Simulation summary

Formula; Symmetry; Method; Unit cell volume [Å³]; Number of atoms in the cell
Ba4Ag3Al; #25; DFT (PBEsol); 276.7; 8